Calculated properties

r²SCAN run on orthorhombic MgCd2Se2Te (space group #36) finished: unit cell volume = 719.0 Å³, number of formula units Z = 4, volume per atom = 29.96 Å³
r²SCAN run on monoclinic Zr2Pd4Zn3 (space group #12) finished: unit cell volume = 285.3 Å³, number of formula units Z = 2, volume per atom = 15.85 Å³
PBE run on trigonal Ga2NP (space group #156) finished: unit cell volume = 193.3 Å³, number of formula units Z = 3, volume per atom = 16.11 Å³
r²SCAN run on Fe7Al12 (space group P-1) finished: unit cell volume (Z = 1) = 257.4 Å³